When BaCaY2F10 (Cc) is calculated with r2SCAN+rVV10, the total magnetic moment per formula unit is 0.00 μB.

When Mn2Fe2Co3Ni (P4/mmm) is calculated with DFT-PBE, the total magnetic moment per formula unit is 18.34 μB.

We ran DFT-r2SCAN on Ba2PI (R-3m) and found that its total magnetic moment per formula unit is 0.00 μB.

When BaCd2ZnTe4 (I-4) is calculated with HSE06+D3, the total magnetic moment per formula unit is 0.00 μB.